DFT results

At the r²SCAN+rVV10 level, orthorhombic Y3O4Br (Cmcm) shows a formation energy per atom of -3.7 eV atom⁻¹.

At the r²SCAN level, A15 V3Ga (Pm-3n) shows a calculated density of 6.62 g/cm^3, a cohesive energy of 4.46 eV atom⁻¹ and a density of states at the Fermi energy of 0.85 per eV per atom. Experimentally, V3Ga (Pm-3n) has a density of 6.6 g/cm³ (A15 (Cr3Si type)).